Formula & Method & Remark & Result & lab value \\
\hline
cubic Si(100) covered by cubic Ge(100), fit 2 & r2SCAN+rVV10 with dielectric-dependent hybrid r2SCAN band edges & - & valence-band offset (film minus the substrate) 0.74 eV & the interface of Ge with Si: valence band offset 0.78 eV (in size, unstrained, derived from SiGe alloy core levels assumed as reference, spatially resolved EELS) \\
trigonal La2O2S(0001) covered by monoclinic ZrS3(001) & r2SCAN+rVV10 with HSE06 band edges & - & valence-band offset (film minus the substrate) -1.02 eV; conduction-band offset (film minus the substrate) -3.13 eV & - \\
Fd-3m MgAl2O4(110) on P-4m2 InGaSb2(100) [zincblende (110)] & r2SCAN+rVV10 with HSE06 band edges & - & valence-band offset (film minus the substrate) -3.63 eV; conduction-band offset (film minus the substrate) 3.53 eV & - \\
tetragonal CuGaS2(110) covered by cubic CuI(110) & r2SCAN+rVV10 with HSE06 band edges & - & valence-band offset (film minus the substrate) 0.114 eV; conduction-band offset (film minus the substrate) 0.486 eV & - \\
cubic InP(100) covered by cubic Li2S(110), fit 4 & r2SCAN+rVV10 with HSE06 band edges & - & valence-band offset (film minus the substrate) -1.61 eV; conduction-band offset (film minus the substrate) 1.33 eV & - \\
cubic CsPbF3(110) covered by tetragonal PtS(101), fit 3 & r2SCAN+rVV10 with HSE06 band edges & - & valence-band offset (film minus the substrate) -0.138 eV; conduction-band offset (film minus the substrate) -1.33 eV & - \\
P4/nmm WO3(001) on Pmc21 AlGaN2(100) [wurtzite (11-20)] & r2SCAN+rVV10 with HSE06 band edges & - & valence-band offset (film minus the substrate) -1.65 eV; conduction-band offset (film minus the substrate) -4.37 eV & - \\
orthorhombic AlGaN2(110) [wurtzite (10-10)] covered by cubic C(100) & r2SCAN+rVV10 with HSE06 band edges & - & valence-band offset (film minus the substrate) 1.50 eV; conduction-band offset (film minus the substrate) 2.42 eV & - \\
cubic Si(100) covered by cubic Mg2Ge(111), fit 2 & r2SCAN+rVV10 with HSE06 band edges & - & valence-band offset (film minus the substrate) 0.160 eV; conduction-band offset (film minus the substrate) -0.535 eV & - \\
P4/nmm LaOCl(001) on P4/nmm PrOCl(001) & r2SCAN+rVV10 with HSE06 band edges & 4f levels left out & valence-band offset (film minus the substrate) -0.154 eV; conduction-band offset (film minus the substrate) -0.444 eV & - \\
tetragonal CuAlS2(110) covered by cubic BeSe(110), fit 2 & DFT-HSE06 & this method missed its lab check & valence-band offset (film minus the substrate) -0.24 eV; conduction-band offset (film minus the substrate) -0.04 eV & - \\
P63mc GaN(0001)A on P63/mmc WSe2(0001) & r2SCAN+rVV10 with HSE06 band edges & - & valence-band offset (film minus the substrate) -0.403 eV; conduction-band offset (film minus the substrate) 1.38 eV & - \\